formula & space group & system & method & remark & result \\
\hline
HfNiCuIn & F-43m & -3% biaxial strain in the (001) plane, other dimensions held & PET-OMat-S (machine-learned potential) & - & lowest optical phonon at the zone centre (negative if imaginary) 147.2 cm⁻¹ \\
hexagonal Ta5N6(10-10) on top of tetragonal WO3(001) & - & - & r2SCAN+rVV10 & this method failed a lab check: work of separation & work of separation 2.70 J/m² \\
Sr3Sc4O9 & R3 & - & DFT-r2SCAN & - & energy above hull 39 meV/atom; cohesive energy 6.47 eV/atom; density 4.45 g/cm³ \\
CoSb2 & Pnnm & - & DFT-r2SCAN & - & colour CIELAB (L*) 79; colour CIELAB (a*) -2; colour CIELAB (b*) -1; colour CIELAB (C*) 2 \\
La1 O4 Sc2 & Cmcm & - & DFT-PBEsol & - & volume 12.4 Å³ per atom \\
As1 Cd1 P1 & I2_12_12_1 & point defect V_{As} & DD-RSH-CAM & - & transition level above valence band (+1/0) 1.14 eV; transition level below conduction band (+1/0) 0.01 eV \\
FrFe(CO3)2 & R-3 & - & r2SCAN+U & - & distance to the next valence band of its spin 0.04 eV \\
Mn1 Ni12 Sn3 & P4/mmm & - & DFT-r2SCAN & - & bulk modulus 184 GPa \\